Computed values

When orthorhombic CuAu5Ga2 (Pbam) is calculated with r2SCAN, the field gradient Vzz (Cu) is 2.17 ×10²¹ V/m², the field gradient's asymmetry (Cu) is 0.76, the quadrupole coupling size (Cu) is 11.5 MHz, the highest NQR line (Cu) is 6.30 MHz, the field gradient Vzz (Ga) is 8.71 ×10²¹ V/m² and the field gradient's asymmetry (Ga) is 0.29.